First-principles data

silver scandium titanium sulfide (Ag2ScTi2S6) (space group P-31m, No. 162) was studied in r²SCAN, where its Néel temperature equals 76 K, its T_MFA equals 124 K, its Weiss temperature equals 109 K and its magnon bandwidth W equals 295 meV.
Within r2SCAN+SOC, Hf2TiZrN4 (space group P2/m) (on the lattice of Hf2TiNbN4) is found to have a calculated electronic band gap of 0.00 eV.
Within GGA-PBEsol, RaAs2O6 (space group P-31m, No. 162) is found to have a lowest zone-center optical phonon frequency (negative if imaginary) of 81.41 cm⁻¹, a mean clamped-ion dielectric constant of 3.610, a mean long-wavelength refractive index of 1.900 and a signed birefringence (nε − nω) of -0.111.
PbGe(BO3)2 (space group R-3, No. 148) was studied in r²SCAN, where its atomic volume equals 11.0 A^3/atom.
Within SevenNet-0 (machine-learned potential), Ba4Ag (space group Pm-3m) is found to have a lowest zone-center optical phonon frequency (negative if imaginary) of 23.35 cm⁻¹.
titanium nitride (001) bonded to beryllium aluminate (100) (olivine structure) was studied in r2SCAN+rVV10, where its separation between the metal and substrate slabs equals 2.06 Å.
iridium vanadium telluride (IrVTe4) (space group Cm, No. 8) was studied in r2SCAN+rVV10, where its magnetic moment per atom equals 0.00 μB/atom.
Within r2SCAN+rVV10, sodium gallium telluride (NaGaTe2) (space group I4/mcm, No. 140) is found to have an effective hole mass parallel to the ab plane of 0.42 m₀ and a m*h,∥c of 1.1 m₀.
Within r2SCAN+U, the (010) surface plane of barium manganese iron fluoride (BaMnFeF7) (space group P21/c, No. 14) (F termination above F and Mn) is found to have a directionally averaged tensile surface stress of 0.0 N/m.
hafnium zirconium cobalt silicide (HfZrCoSi2) (space group C2/m, No. 12) was studied in r²SCAN, where its elastic constant C46 equals -0.9 GPa.
Within r²SCAN, cesium potassium iridium oxide (Cs2K2IrO6) (space group C2/m, No. 12) is found to have a magnetic moment per atom of 0.00 μB/atom.
LaP3O9 (space group C2221, No. 20) was studied in r²SCAN, where its K/G equals 2.59, its longitudinal sound velocity equals 5.51 km s⁻¹, its sound velocity vT (shear mode) equals 2.78 km s⁻¹, its vm equals 3.12 km s⁻¹, its ΘD equals 385 K and its minimal lattice thermal conductivity (k_min) equals 1.1 W m-1 K-1.
Within EAM (force field), TiPd3Au2 (space group Cmmm) is found to have a Hill shear modulus of 34.10 GPa, a Hill-averaged Young's modulus of 95.34 GPa, a Poisson's ratio (Hill) of 0.398, a vL (polycrystal) of 3.929 km s⁻¹, a polycrystalline transverse sound velocity of 1.617 km s⁻¹ and a Debye temperature from elastic wave velocities of 215.6 K.
Within r²SCAN, Y3Rh7Cu2 intermetallic (space group R-3m, No. 166) is found to have an imaginary dielectric function ε2 (interband only) at 3 eV of 15 and an imaginary dielectric function ε2 (interband only) at 5 eV of 5.9.
C18H16O4S2 (space group P-1, No. 2) was studied in r2SCAN+rVV10, where its elastic constant C44 equals 7.0 GPa, its elastic constant C55 equals 13.6 GPa, its elastic constant C66 equals 5.8 GPa, its elastic constant C14 equals -1.4 GPa, its elastic constant C15 equals 5.9 GPa and its elastic constant C16 equals -2.0 GPa.
La2Pd4CuZn3 intermetallic (space group P-4m2, No. 115) was studied in r²SCAN, where its real part of the relative permittivity at 633 nm equals -4.9 and its Im(ε) at 633 nm equals 13.
Within r²SCAN, pyrite-type GeN2 is found to have a vibrational Helmholtz free energy at 50 K of 100 meV atom⁻¹, a vibrational Helmholtz free energy at 100 K of 100 meV atom⁻¹, a vibrational Helmholtz free energy at 200 K of 96 meV atom⁻¹, a vibrational Helmholtz free energy at 298 K of 88 meV atom⁻¹, a vibrational Helmholtz free energy at 600 K of 33 meV atom⁻¹ and a vibrational Helmholtz free energy at 1000 K of -91 meV atom⁻¹.
Within r²SCAN, a neutral missing Sc atom (v(Sc)) in Y3ScRh8 intermetallic (space group R3m, No. 160) (Sc-rich conditions) is found to have an unrelaxed defect formation energy of 3.57 eV and a net magnetic moment change Δμ of 0.0 μB.
Within r²SCAN, rubidium platinum sulfide (RbPt2S3) (space group R-3m, No. 166) (T/K = 600) is found to have a cutoff frequency for 50% of the phonon heat transport of 57 cm⁻¹ and a cutoff frequency for 90% of the phonon heat transport of 171 cm⁻¹.
Sr2SnO2S2 (space group C2/m, No. 12) was studied in r²SCAN, where its electron DOS effective mass equals 0.75 m₀, its effective DOS Nc (T = 300 K) equals 1.6e+19 per cm³, its energy separation between the two lowest conduction bands equals 1.76 eV, its hole effective mass mp* equals 1.4 m₀, its valence-band density-of-states effective mass equals 3.8 m₀ and its Nv at 300 K equals 1.8e+20 per cm³.
alpha-Al2S3 (space group P61) was studied in r²SCAN, where its ΔE_hull equals 0.0 meV atom⁻¹, its cohesive energy of the solid equals 4.45 eV atom⁻¹ and its density equals 2.33 g/cm^3. Measurements on it find a cohesive energy of 4.59 eV per atom (heats of formation) and a density of 2.37 g/cm³.
sodium lead zirconium telluride (Na2Pb3ZrTe6) (space group C2/m, No. 12) was studied in r2SCAN+rVV10, where its average Bader volume per Na atom equals 9.9 Å^3, its average Bader volume per Pb atom equals 27.6 Å^3, its average Bader volume per Zr atom equals 15.8 Å^3 and its average Bader volume per Te atom equals 44.0 Å^3.
a film of tin(110) on manganese bismuth (10-10) was studied in r2SCAN+rVV10, where its work of separation equals 1.04 J m⁻², its minimum distance across the interface d_min equals 2.84 Å and its work function of the film minus that of the substrate equals 0.173 eV.
Within r²SCAN, the (11-20) surface of LiCa3OsO6 (space group R-3c) (ending in Ca2O2 over Ca) is found to have a surface energy per unit area of 1.12 J m⁻².
La2AsBi (space group R-3m, No. 166) was studied in HSE06 (remark: without LO-TO splitting), where its highest optical phonon frequency at Γ equals 148 cm⁻¹.
melt-quenched amorphous (Nb2O5)0.058(TeO2)0.942 was studied in r2SCAN+rVV10 (remark: a learned potential made the glass), where its harmonic specific heat at 100 K equals 0.186 J g⁻¹ K⁻¹, its harmonic specific heat at 150 K equals 0.258 J g⁻¹ K⁻¹, its harmonic specific heat at 200 K equals 0.312 J g⁻¹ K⁻¹, its harmonic specific heat at 250 K equals 0.351 J g⁻¹ K⁻¹, its harmonic specific heat at 300 K equals 0.380 J g⁻¹ K⁻¹ and its harmonic specific heat at 400 K equals 0.417 J g⁻¹ K⁻¹.
Within r²SCAN, lanthanum iridium indium silicide (La2Ir4InSi3) (space group P-4m2, No. 115) is found to have an In quadrupolar coupling constant CQ (absolute value) of 110 MHz and a position of the highest-frequency peak in the indium NQR spectrum of 18.3 MHz.
Within a fit to the RPA's screening (on r2SCAN's bands), lanthanum zinc nitride (LaZn3N3) (space group P63/mmc, No. 194) is found to have a range-separation parameter of 1.38 Å⁻¹.
Within r2SCAN+rVV10, Rb2K3NaBr6 (space group C2/m) is found to have a hole eff. mass (2° from [101]) of 3.1 m₀, a m*h,b of 3.7 m₀ and a hole eff. mass (2° from [10−1]) of 4.1 m₀.
a Mo0.5W0.5Se2/molybdenum disulfide van der Waals heterostructure was studied in r2SCAN+rVV10 with HSE06 band edges (remark: this method failed a lab check: barrier for holes), where its ΔEv (bottom layer relative to the top layer) equals -0.793 eV.
Within r²SCAN, WPd3 (space group I4/mmm) (at 2.5 GPa) is found to have a lowest zone-center optical phonon frequency (negative if imaginary) of 122.7 cm⁻¹.
Y on Sc's site in YSc5N6 (space group C2/m) (site 4g at 0 0.33 0, in the growth that favours it most) was studied in r2SCAN with HSE06 band edges, where its formation energy at the VBM for charge state 0 equals 0.31 eV.